compound, space group, method, unit-cell volume [Å³], number of atoms in the cell, volume per atom [Å³]
Ca3AlP3, #2, r²SCAN+rVV10, 349.6, 14, 24.97